Simulation summary

We ran LDA on Ge$_{8}$S$_{2}$Se$_{5}$Te (space group Pm) (+2% uniaxial deformation along [100]) and found that its harmonic mean of the directional hole effective masses is 0.458 mₑ. When sodium orthotantalate (space group I$\bar{4}$3m) is calculated with r²SCAN, the E$_{form}$ is -2.5 eV atom⁻¹. We ran r²SCAN on CaPbTi$_{2}$O$_{6}$ (space group Amm2) and found that its magnetic moment per atom is 0.0 μB/atom. We ran Boltzmann equation in PET-MAD, on a structure that the potential relaxed and DFT didn't on KRh$_{2}$SbO$_{6}$ (space group R$\bar{3}$) (temperature: 300) and found that its mean lattice thermal conductivity κ$_{L}$ at 300 K (BTE, machine learning potential) is 10.25 W m⁻¹ K⁻¹, its largest eigenvalue of the κ$_{l}$ tensor at 300 K (MLIP + BTE) is 14.90 W m⁻¹ K⁻¹, its LTC in the most thermally resistive direction at 300 K from the phonon Boltzmann equation with MLIP force constants is 0.96 W m⁻¹ K⁻¹, its ratio of maximum to minimum directional lattice thermal conductivity at 300 K from the Boltzmann transport equation with a machine learning interatomic potential is 15.54, its average isotopically pure lattice thermal conductivity at 300 K (BTE, machine-learning potential) is 10.33 W m⁻¹ K⁻¹ and its MLIP-BTE average phonon linewidth normalized by frequency at 300 K is 1.1 %.